Within r2SCAN+U, W₃Ag₃F₂₂ (P4/m) is found to have a cell volume (28 atoms) of 528.4 Å³. Within DFT-PBEsol, Hf₃SiO₈ (Pmm2) is found to have a conventional cell volume (Z = 1) of 126.8 Å³. Within PET-OMAD-S (machine-learned potential), BiSc₂Se (R3m) is found to have a unit cell volume (hexagonal axes, 12 atoms) of 271.8 Å³ and a volume per atom of 22.65 Å³. Within PET-OMat-S+D3(BJ) (machine-learned potential), beta-Si3N4 (P63/m) is found to have a cell volume V of 146.1 Å³ and a number of formula units Z of 2. Within PET-MAD-S 1.6+D3(BJ) (machine-learned potential), WSTe (P63mc) is found to have a unit cell volume (6 atoms) of 126.9 Å³ and a volume per atom of 21.15 Å³. Within MACE-MPA-0 (machine-learned potential), PtIrMoW (Pmm2) is found to have a conventional cell volume of 60.41 Å³ and a number of atoms in the cell of 4. La₂PAs (R3̄m) was studied in DFT-PBEsol, where its volume of the conventional unit cell (hexagonal axes) equals 331.0 Å³ and its number of formula units Z equals 3. ReNbS₂Se₂ (R3m) was studied in PBE+D3(BJ), where its cell volume (hexagonal axes, Z = 3) equals 333.9 Å³ and its volume per atom equals 18.55 Å³. Within DFT-PBEsol, AgPdYCa (F4̄3m) is found to have a conventional cell volume of 350.1 Å³ and a number of formula units Z of 4. Within DFT-PBE, rock-salt ScN is found to have a volume of the conventional unit cell of 91.55 Å³ and a number of atoms in the cell of 8. Within AM05, Cd₃ZnSe₂Te₂ (P3m1) is found to have a cell volume of 242.7 Å³ and a number of formula units Z of 1. Ti2NbO6 (P-31m) was studied in r2SCAN+U, where its unit cell volume (9 atoms) equals 96.39 Å³. Within SevenNet-l3i5 (machine-learned potential), zinc-blende TiC is found to have a unit-cell volume of 105.9 Å³, a number of formula units Z of 4 and a volume per atom of 13.24 Å³. SnCd₄SiO₈ (F4̄3m) was studied in DFT-PBE, where its unit-cell volume equals 749.4 Å³ and its number of formula units Z equals 4. VTa₃O₁₀ (Pm) was studied in DFT-PBE, where its cell volume V equals 192.2 Å³ and its number of formula units Z equals 1. Within DFT-r2SCAN, Au₄Sc (I4/m) is found to have a unit cell volume of 177.1 Å³ and a number of atoms in the cell of 10. AgCuAl₂O₄ (P6̄m2) was studied in DFT-PBEsol, where its cell volume V (8 atoms) equals 83.55 Å³ and its volume per atom equals 10.44 Å³. NiNb₂Ge₂ (C2/m) was studied in r2SCAN+rVV10, where its unit cell volume (20 atoms) equals 300.1 Å³. Within DFT-PBEsol, AlInNSb (Pmc2₁) is found to have a unit-cell volume (Z = 2) of 160.9 Å³. Ta2WN3 (P-6) was studied in DFT-r2SCAN, where its unit cell volume (Z = 1) equals 67.13 Å³ and its volume per atom equals 11.19 Å³. Within DFT-r2SCAN, RhSr₄Sb (C2/c) is found to have a unit cell volume of 872.9 Å³ and a number of atoms in the cell of 24. Al₂AgO₃Br (Cm) was studied in DFT-r2SCAN, where its unit cell volume equals 211.2 Å³ and its number of atoms in the cell equals 14. Within PET-OMAD-S (machine-learned potential), La₂SSe₂ (Immm) is found to have a conventional cell volume (Z = 2) of 331.2 Å³. Within DFT-r2SCAN, Hg₇F₁₂ (P4/mmm) is found to have a unit cell volume of 289.4 Å³, a number of atoms in the cell of 19 and a volume per atom of 15.23 Å³.